{"compound": "Ir2Cu", "space_group": "I4/mcm", "method": "SevenNet-0 (machine-learned potential)", "cell volume V (Z = 4) [Å³]": 170.1}
{"compound": "CaCd3O4", "space_group": "Pm-3m", "method": "GGA-PBEsol", "cell volume V [Å³]": 105.2, "number of formula units Z": 1, "volume per atom [Å³]": 13.15}
{"compound": "IrFeV6", "space_group": "Pm-3", "method": "HSE", "volume of the unit cell [Å³]": 101.4, "number of atoms in the cell": 8, "volume per atom [Å³]": 12.67}
{"compound": "Ni5Pt2Co", "space_group": "I4/mmm", "method": "EAM (force field)", "cell volume (Z = 2) [Å³]": 186.9}
{"compound": "ZrCu2SeS2", "space_group": "Pmma", "method": "HSE", "unit-cell volume (Z = 2) [Å³]": 231.0}
{"compound": "Ga2NP", "space_group": "P-4m2", "method": "LDA", "volume of the unit cell (4 atoms) [Å³]": 59.91, "volume per atom [Å³]": 14.98}
{"compound": "CrIrO4", "space_group": "Cmmm", "method": "GGA-PBEsol", "remark": "not the ground state", "unit cell volume [Å³]": 120.1, "number of atoms in the cell": 12}
{"compound": "MnCu2Al Heusler alloy", "space_group": "Fm-3m", "method": "MACE-MPA-0 (machine-learned potential)", "cell volume V (Z = 4) [Å³]": 210.0}
{"compound": "Zr4ON3", "space_group": "Cmmm", "method": "r²SCAN", "unit cell volume (16 atoms) [Å³]": 193.6}
{"compound": "AlIn2PSb2", "space_group": "I-4m2", "method": "GGA-PBEsol", "unit cell volume [Å³]": 355.0, "number of atoms in the cell": 12, "volume per atom [Å³]": 29.58}
{"compound": "SbRh3", "space_group": "Pm-3m", "method": "SCAN", "cell volume V [Å³]": 59.94, "number of atoms in the cell": 4}
{"compound": "SnLaAl", "space_group": "P4/nmm", "method": "GGA-PBEsol", "unit cell volume [Å³]": 155.6, "number of atoms in the cell": 6}
{"compound": "CaC2N2S2", "space_group": "C2/c", "method": "HSEsol", "unit cell volume [Å³]": 469.1, "number of formula units Z": 4}
{"compound": "Mg2TlIn5Si2As2P8", "space_group": "P-421m", "method": "r²SCAN", "unit cell volume [Å³]": 974.0, "number of formula units Z": 2, "volume per atom [Å³]": 24.35}
{"compound": "Heusler ZrNi2Ga", "space_group": "Fm-3m", "method": "r²SCAN", "volume of the unit cell [Å³]": 222.8, "number of formula units Z": 4}
{"compound": "InRu3Ta8", "space_group": "P4/mmm", "method": "MACE-MPA-0 (machine-learned potential)", "cell volume V [Å³]": 209.0, "number of atoms in the cell": 12}
{"compound": "Fe4LaSb12", "space_group": "Im-3", "method": "r2SCAN+rVV10", "cell volume (Z = 2) [Å³]": 760.6}
{"compound": "H2NiO2", "space_group": "P-3m1", "method": "r2SCAN+rVV10", "conventional cell volume [Å³]": 37.18, "number of formula units Z": 1, "volume per atom [Å³]": 7.436}
{"compound": "GaPt2SrGe", "space_group": "P4/nmm", "method": "r²SCAN", "unit cell volume [Å³]": 197.1, "number of formula units Z": 2}
{"compound": "NbLi4O2F3", "space_group": "P63/mmc", "method": "r2SCAN+rVV10", "cell volume V (Z = 2) [Å³]": 171.8}
{"compound": "Na4GaCl5", "space_group": "C2/m", "method": "PET-OMat-S (machine-learned potential)", "cell volume (20 atoms) [Å³]": 485.7}
{"compound": "Bi2TlIn", "space_group": "I-42d", "method": "PET-MAD-S 1.6 (machine-learned potential)", "unit cell volume [Å³]": 634.5, "number of formula units Z": 4}
{"compound": "LiH4WNS4", "space_group": "I-4", "method": "MACE-MPA-0+D3(BJ) (machine-learned potential)", "unit cell volume (22 atoms) [Å³]": 372.8}
{"compound": "Cu3Au-type Pt3Ge", "method": "rVV10", "cell volume (4 atoms) [Å³]": 64.66, "volume per atom [Å³]": 16.16}
{"compound": "HfLa2", "space_group": "Immm", "method": "GGA-PBEsol", "volume of the conventional unit cell (6 atoms) [Å³]": 170.6}
{"compound": "SiGe5N8", "space_group": "Pm", "method": "PET-OMat-S+D3(BJ) (machine-learned potential)", "unit cell volume [Å³]": 169.8, "number of formula units Z": 1}
{"compound": "Ti2HfS2Se4", "space_group": "P3m1", "method": "rVV10", "volume of the conventional unit cell (9 atoms) [Å³]": 203.8}
{"compound": "CoTbGe2", "space_group": "Cmcm", "method": "GGA-PBE", "volume of the unit cell (Z = 4) [Å³]": 287.0, "volume per atom [Å³]": 17.94}
{"compound": "SmScO3", "space_group": "Pnma", "method": "MS2", "unit cell volume (20 atoms) [Å³]": 251.8, "volume per atom [Å³]": 12.59}
{"compound": "LiNO2·H2O", "space_group": "P21/c", "method": "r2SCAN+D4", "unit cell volume (28 atoms) [Å³]": 278.3}
{"compound": "TaZr2Se5Te", "space_group": "Cm", "method": "HSE06+D3(BJ)", "unit cell volume (Z = 2) [Å³]": 417.1, "volume per atom [Å³]": 23.17}
{"compound": "ZrSiO4", "space_group": "I-4m2", "method": "MACE-MPA-0 (machine-learned potential)", "unit cell volume [Å³]": 141.7, "number of formula units Z": 2}